Computed values

## K3Bi2ScSe6 [C2/m]
r2SCAN+rVV10 results
mean net atomic charge of K from Bader analysis: 0.79 e
mean net atomic charge of Bi from Bader analysis: 1.20 e
mean net atomic charge of Sc from Bader analysis: 1.83 e
mean net atomic charge of Se from Bader analysis: -1.10 e

## Ni5Si [Amm2]
r2SCAN results
mean net atomic charge of Ni from Bader analysis: -0.08 e
mean net atomic charge of Si from Bader analysis: 0.41 e

## trigonal Ba<sub>3</sub>SrTa<sub>2</sub>O<sub>9</sub> [No. 164]
r2SCAN results
mean net atomic charge of Ba from Bader analysis: 1.60 e
mean net atomic charge of Sr from Bader analysis: 1.58 e
mean net atomic charge of Ta from Bader analysis: 2.96 e
mean net atomic charge of O from Bader analysis: -1.37 e

## hexagonal ZrZnGa [No. 194]
r2SCAN results
mean net atomic charge of Zr from Bader analysis: 1.34 e
mean net atomic charge of Zn from Bader analysis: -0.52 e
mean net atomic charge of Ga from Bader analysis: -0.81 e

## monoclinic Nd<sub>4</sub>N<sub>2</sub>Se<sub>3</sub> [No. 15]
r2SCAN results
mean net atomic charge of Nd from Bader analysis: 1.89 e
mean net atomic charge of N from Bader analysis: -1.74 e
mean net atomic charge of Se from Bader analysis: -1.35 e

## monoclinic CuNb<sub>2</sub>O<sub>6</sub> [No. 12]
r2SCAN+U results
mean net atomic charge of Cu from Bader analysis: 1.33 e
mean net atomic charge of Nb from Bader analysis: 2.82 e
mean net atomic charge of O from Bader analysis: -1.16 e

## monoclinic La<sub>3</sub>PdAg [No. 12]
r2SCAN results
mean net atomic charge of La from Bader analysis: 0.99 e
mean net atomic charge of Pd from Bader analysis: -1.63 e
mean net atomic charge of Ag from Bader analysis: -1.34 e

## MgC2 [P42/mnm]
r2SCAN results
mean net atomic charge of Mg from Bader analysis: 1.73 e
mean net atomic charge of C from Bader analysis: -0.87 e